First-principles data

Formula & Symmetry & Functional & Result \\
\hline
InYLa$_2$ & P4/mmm & r2SCAN meta-GGA & electric field gradient (EFG) V$_{zz}$ at indium nuclei 2.36 ×10²¹ V/m²; asymmetry parameter of the electric field gradient at In 0.00; unsigned quadrupole coupling constant (QCC) of In 44.1 MHz; highest In NQR frequency 7.35 MHz \\
ZnRu$_6$Ta$_5$ & Cmmm & r2SCAN meta-GGA & electric field gradient (EFG) V$_{zz}$ at zinc nuclei 0.32 ×10²¹ V/m²; asymmetry parameter of the electric field gradient at Zn 0.01; unsigned quadrupole coupling constant (QCC) of Zn 0.954 MHz; highest Zn NQR frequency 0.286 MHz \\
MnNbTa$_2$ & P4/mmm & r2SCAN meta-GGA & electric field gradient (EFG) V$_{zz}$ at tantalum nuclei 5.24 ×10²¹ V/m²; asymmetry parameter of the electric field gradient at Ta 0.00; unsigned quadrupole coupling constant (QCC) of Ta 401 MHz; highest Ta NQR frequency 86.0 MHz; electric field gradient (EFG) V$_{zz}$ at niobium nuclei 3.12 ×10²¹ V/m²; asymmetry parameter of the electric field gradient at Nb 0.00 \\
PdHgAg$_2$Cl$_6$ & P-1 & r2SCAN+rVV10 & electric field gradient (EFG) V$_{zz}$ at silver nuclei 7.37 ×10²¹ V/m²; asymmetry parameter of the electric field gradient at Ag 0.91 \\
Ga$_2$NiGeO$_6$ & C2/c & r2SCAN+U & electric field gradient (EFG) V$_{zz}$ at nickel nuclei 1.67 ×10²¹ V/m²; asymmetry parameter of the electric field gradient at Ni 0.20; unsigned quadrupole coupling constant (QCC) of Ni 6.55 MHz; highest Ni NQR frequency 3.30 MHz; electric field gradient (EFG) V$_{zz}$ at gallium nuclei -5.58 ×10²¹ V/m²; asymmetry parameter of the electric field gradient at Ga 0.69 \\
silver tetracyanoaurate (AgAu(CN)$_4$) & P2/c & r2SCAN meta-GGA & electric field gradient (EFG) V$_{zz}$ at silver nuclei -8.19 ×10²¹ V/m²; asymmetry parameter of the electric field gradient at Ag 0.50 \\
Zn$_{16}$CuZr$_2$ & R3m & r2SCAN meta-GGA & electric field gradient (EFG) V$_{zz}$ at copper nuclei -1.62 ×10²¹ V/m²; asymmetry parameter of the electric field gradient at Cu 0.00; unsigned quadrupole coupling constant (QCC) of Cu 8.60 MHz; highest Cu NQR frequency 4.30 MHz \\
SnBa$_2$Se$_3$F$_2$ & Pnma & r2SCAN+rVV10 & electric field gradient (EFG) V$_{zz}$ at fluorine nuclei -0.46 ×10²¹ V/m²; asymmetry parameter of the electric field gradient at F 0.20 \\
La5Cu2Ga5 & C2/m & r2SCAN meta-GGA & electric field gradient (EFG) V$_{zz}$ at copper nuclei 6.30 ×10²¹ V/m²; asymmetry parameter of the electric field gradient at Cu 0.23; unsigned quadrupole coupling constant (QCC) of Cu 33.5 MHz; highest Cu NQR frequency 16.9 MHz \\
cristobalite-type boron arsenate & - & r2SCAN meta-GGA & electric field gradient (EFG) V$_{zz}$ at boron nuclei -0.008 ×10²¹ V/m²; asymmetry parameter of the electric field gradient at B 0.00; unsigned quadrupole coupling constant (QCC) of B 0.0075 MHz; highest B NQR frequency 0.0037 MHz; electric field gradient (EFG) V$_{zz}$ at arsenic nuclei -0.48 ×10²¹ V/m²; asymmetry parameter of the electric field gradient at As 0.00 \\
SrPd2 & P63/mmc & r2SCAN meta-GGA & electric field gradient (EFG) V$_{zz}$ at strontium nuclei -0.09 ×10²¹ V/m²; asymmetry parameter of the electric field gradient at Sr 0.00; unsigned quadrupole coupling constant (QCC) of Sr 0.687 MHz; highest Sr NQR frequency 0.114 MHz \\
InTl$_3$Na$_2$Br$_6$ & C2/m & r2SCAN+rVV10 & electric field gradient (EFG) V$_{zz}$ at sodium nuclei -0.31 ×10²¹ V/m²; asymmetry parameter of the electric field gradient at Na 0.49; unsigned quadrupole coupling constant (QCC) of Na 0.781 MHz; highest Na NQR frequency 0.406 MHz; electric field gradient (EFG) V$_{zz}$ at indium nuclei 3.19 ×10²¹ V/m²; asymmetry parameter of the electric field gradient at In 0.37 \\